La2TiVO6 (P21/c) by r2SCAN+U → conventional cell volume (20 atoms) 248.6 Å³
Rh4 Sb3 Sr2 Y1 (P$\bar{4}$m2) by DFT (r2SCAN) → volume of the unit cell 224.8 Å³, number of formula units Z 1, volume per atom 22.48 Å³
ordered Na$_{0.5}$Li$_{0.5}$CO$_2$ (P$\bar{1}$) by r2SCAN+rVV10 → unit-cell volume 164.0 Å³, number of atoms in the cell 16, volume per atom 10.25 Å³
As1 B2 P1 (P$\bar{4}$m2) by PET-OMat-S (machine-learned potential) → unit cell volume 51.35 Å³, number of formula units Z 1